Calculated properties

r²SCAN run on Al3Hf/amorphous HfO2 stack (remark: a learned potential made the glass; this method failed a lab check: effective work function on HfO₂) finished: WF_eff = 3.52 eV
r²SCAN run on CaTa/amorphous ZrO2 stack (remark: a learned potential made the glass; this method failed a lab check: effective work function on HfO₂) finished: WF_eff = 3.56 eV
r²SCAN run on Zr3Si on amorphous Al2O3 (remark: a learned potential made the glass; this method failed a lab check: effective work function on HfO₂) finished: WF_eff = 3.60 eV